Formula & Symmetry & Method & r2SCAN electron-phonon resistivity at room temperature in the lowest-resistivity direction [μΩ cm] & Resistivity anisotropy ρ_max/ρ_min (r2SCAN) & Resistivity due to phonon scattering at 77 K, calculated with Ziman's formula [μΩ cm] & Phonon-limited (1/ρ)(dρ/dT) at room temperature from r2SCAN [% per K] & Drude relaxation time at room temperature (r2SCAN) [fs] & Intraband plasma energy at the r2SCAN level [eV] \\
\hline
Zr4ON & P-3m1, #164 & r2SCAN meta-GGA & 38.17 & 1.61 & 5.83 & 0.394 & 9.5 & 3.17 \\